| formula | space group | theory | result |
|---|---|---|---|
| As4 Ba1 Sc8 Se6 | P2/m | DFT-PBEsol | surface energy of the lowest termination of the easiest face 0.47 J/m²; work function of the lowest termination of the easiest face 1.19 eV |
| Nb1 P1 Sc1 | Pnma | DFT-r2SCAN | surface energy of the lowest termination of the easiest face 1.58 J/m² |